DFT results

BiGaF6 (R-3), (11-20) surface, ending in F over 2 F by r²SCAN → surface energy per unit area 0.50 J/m²